## monoclinic Cr<sub>5</sub>KTe<sub>6</sub>Se<sub>2</sub> in C2/m
r2SCAN fit to orders results
spin-wave bandwidth from exchange constants fitted to magnetic orderings: 106 meV
Weiss constant from a fit to ordered spin states: 388 K
spin-wave stiffness constant from a fit to the energies of magnetic configurations: 140 meV Å²

## orthorhombic Cr<sub>2</sub>AgSe<sub>3</sub>Cl in Ima2
r2SCAN fit to orders results
spin-wave bandwidth from exchange constants fitted to magnetic orderings: 109 meV
Weiss constant from a fit to ordered spin states: 420 K
spin-wave stiffness constant from a fit to the energies of magnetic configurations: 139 meV Å²

## gaspéite (NiCO<sub>3</sub>)
r2SCAN+U fit to orders results
spin-wave bandwidth from exchange constants fitted to magnetic orderings: 7 meV
Weiss constant from a fit to ordered spin states: -9 K
magnon speed from a fit to the energies of magnetic configurations: 1.7 km s⁻¹
MFA antiferromagnetic transition temperature T_N by energy-mapping analysis: 25 K